Calculated properties

compound  symmetry  system  theory  remark  result
triclinic Cu₄P₃Se₄  P1̄, no. 2  -  HSE  -  calculated VBM–CBM gap 1.69 eV
Y2TiRuSi2  P-4m2  -  HSE  -  calculated VBM–CBM gap 0.00 eV
hexagonal BaAgAs  P6₃/mmc, no. 194  point defect O_{As}  HSE  -  (1+/0) defect level above the top of the valence band 0.34 eV; (1+/0) defect level below the bottom of the conduction band 0.35 eV; (0/1-) defect level above the top of the valence band 0.55 eV; (0/1-) defect level below the bottom of the conduction band 0.14 eV
NaCa2CsCl6  R3  -  GGA-PBEsol  doubtful  hole effective mass (harmonic mean over directions) 2.324 m0
orthorhombic NaGe₂N₃  Cmc2₁, no. 36  (110) surface  HSE06, as a correction to r2SCAN+rVV10  -  surface HSE06 ionisation potential (IP) for the lowest-energy facet 5.61 eV; surface HSE06 electron affinity 1.54 eV
monoclinic LaY₃S₆  P2₁/m, no. 11  -  r²SCAN  -  energy above the ground-state hull 0.0 meV/atom; atomization energy per atom 5.86 eV/atom; theoretical density 4.12 g/cm^3
cubic LaN₂  Fm3̄m, no. 225  -  r²SCAN  -  volume 16.6 Å3/atom
tetragonal HfTiIn  P4/nmm, no. 129  fixed HfZrIn cell  r2SCAN+SOC  -  calculated VBM–CBM gap 0.00 eV